{"formula": "amorphous Ge–Te–Se (18 at.% Ge, 72 at.% Te and 10 at.% Se)", "xc": "r2SCAN+rVV10", "remark": "a learned potential made the glass; this method failed its lab check; its conductivities tend to be low", "Allen-Feldman thermal conductivity at 600 K [W/mK]": 0.125}